Simulation summary

Formula	Symmetry	Case	Functional	Remark	Result
AgVCl6	R-3	-	DFT-r2SCAN	-	Bader partial charge averaged over Ag sites 0.75 e; Bader partial charge averaged over V sites 1.97 e; Bader partial charge averaged over Cl sites -0.45 e
ZrMoGa3	P6_3/mmc	-	DFT-r2SCAN	-	net magnetic moment μ 0.00 μB/atom
Ba2CuAu3Al4	P-4m2	-	DFT-r2SCAN	-	450 nm reflectance 56 %; 550 nm reflectance 64 %; 633 nm reflectance 66 %; 650 nm reflectance 66 %
Rb3K3Te2S4	P-62m	-	r2SCAN+rVV10	-	E(VB) − E(VB−1) 0.00 eV
LaBiO2S	P21/m	-	DFT-r2SCAN	-	conduction-band Fröhlich electron–phonon coupling constant 2.47; electron polaron binding energy 115 meV; electron polaron effective mass 1.8 m₀; Fröhlich polaron coupling constant for holes 3.08; polaron binding energy Ep (holes) 144 meV; effective longitudinal optical phonon frequency 45 meV
fergusonite gadolinium orthoniobate	-	-	DFT-r2SCAN	-	percentage of the positive CTE contribution offset by negative-Grüneisen modes at 300 K (r2SCAN) 0.00 %; minimum principal CTE α_min at 300 K (r2SCAN) -20.8 10⁻⁶/K; r2SCAN linear thermal expansion coefficient (LTEC) along the direction of maximum expansion at 300 K 40.8 10⁻⁶/K; spread of the three axial thermal expansion coefficients at 300 K (r2SCAN) 61.6 10⁻⁶/K; lowest axial thermal expansion coefficient α_min at 300 K from r²SCAN -20.8 10⁻⁶/K
YOF(0001) [R-3m]/Ca3SiO(110) [Pnma] heterostructure	-	-	r2SCAN+rVV10 with HSE06 band edges	-	hole barrier from YOF into Ca3SiO -5.77 eV; electron barrier from Ca3SiO into YOF 0.340 eV
ordered Hf0.875Zr0.125O2	P1	-	DFT-r2SCAN	-	lattice thermal conductivity along the most conductive direction at 300 K (BTE, r2SCAN) 10.04 W/mK
Y2TeH4	R-3m	-	MACE-MPA-0 (machine-learned potential)	-	lowest zone-center optical phonon frequency (negative if imaginary) 97.64 1/cm
Sr3Cu4Zn4	C2/m	-	DFT-r2SCAN	-	3d orbital population per Cu atom (occupied states) 9.9; mean energy of the filled copper 3d states measured from the Fermi level -2.98 eV; 3d orbital population per Zn atom (occupied states) 10; mean energy of the filled zinc 3d states measured from the Fermi level -7.40 eV
Zn3GaAlSe6	R3	vacant Al site, at the chemical potential limit most favorable to the defect	r2SCAN with HSE06 band edges	-	defect formation enthalpy with the Fermi energy at midgap 1.56 eV
K2CuNbS4	Fddd	-	r2SCAN+rVV10	-	distance between the nearest niobium and sulfur atoms 2.29 Å; distance between the nearest copper and sulfur atoms 2.32 Å; distance between the nearest potassium and sulfur atoms 3.36 Å
Hf3SnO8	P-43m	-	DFT-PBEsol	doubtful	κl,avg (300 K) 4.069 W/mK; κl,avg (300 K, no isotope scattering) 4.077 W/mK
Mn3Si4	I4/mmm	-	PET-OMat-S (machine-learned potential)	-	lowest zone-center optical phonon frequency (negative if imaginary) 79.57 1/cm
NaSbBr2Cl4	P4_2/m	-	r2SCAN+rVV10 shifted to the HSE06 gap	-	static index of refraction (electronic only) 1.90; high-frequency dielectric constant 3.61; real part of the complex refractive index at 589 nm 1.98; long-wavelength birefringence 0.017; birefringence (λ = 589 nm) 0.016; Vd 12
YPd4Zn3	R-3m	-	DFT-r2SCAN	-	average atomic basin volume of yttrium from Bader analysis 14.2 Å^3; average atomic basin volume of palladium from Bader analysis 19.1 Å^3; average atomic basin volume of zinc from Bader analysis 12.5 Å^3
LiHgPu2O8	Cmmm	-	DFT-r2SCAN	-	Pu-site μ_spin magnitude (incl. SOC) 1.30 Bohr magnetons; net spin moment with SOC 2.77 μB per formula unit
Ba4Bi3FeO12	Im-3m	-	r2SCAN+U	-	L* (CIELAB colour) 52; a* -1; CIE 1976 b* coordinate -2; CIELAB chroma 2
RbC2N7O6	P-1	holes	r2SCAN + SOC	The holes are so heavy that they may hop rather than move in bands, which the calculation assumes	Seebeck coefficient at 300 K and a carrier concentration of 1e+18 cm⁻³ 728 μV K⁻¹; Seebeck coefficient at 300 K and a carrier concentration of 1e+19 cm⁻³ 529 μV K⁻¹; Seebeck coefficient at 300 K and a carrier concentration of 1e+20 cm⁻³ 329 μV K⁻¹; Seebeck coefficient at 300 K and a carrier concentration of 1e+21 cm⁻³ 117 μV K⁻¹
TlBa3IrO6	R-3c	-	DFT-r2SCAN	-	E_above_hull 0.0 meV per atom; cohesion energy 5.01 eV per atom; density 8.32 g/cm³; formation energy with SOC -2.061 eV per atom
SnGe12Si3	P3m1	-1.5% biaxial strain in the (0001) plane	DFT-r2SCAN	-	lowest zone-center optical phonon frequency (negative if imaginary) 33.26 1/cm
Ba2MgSeO6	Fm-3m	biaxial ε∥ = +2.4%, (001) plane	OFR2	-	strong-absorption edge at α = 10 × 10⁴ cm⁻¹ 5.416 eV; reflectivity at 589 nm 14.46 %; real part of the complex refractive index at 589 nm 2.199; extinction coefficient κ (λ = 589 nm) 0.222; real part of the complex refractive index at 193 nm 2.422; extinction coefficient κ (λ = 193 nm) 0.396
Ta10W(100)	C2/m	film 11.7 angstroms in thickness	EAM (force field)	-	γ_surf 2.48 J/m2
InSbSeTe2	R3m	-	TPSS	-	strong-absorption edge at α = 10 × 10⁴ cm⁻¹ 1.237 eV; reflectivity at 589 nm 49.41 %; real part of the complex refractive index at 589 nm 4.398; extinction coefficient κ (λ = 589 nm) 2.374; real part of the complex refractive index at 193 nm 1.465; extinction coefficient κ (λ = 193 nm) 1.686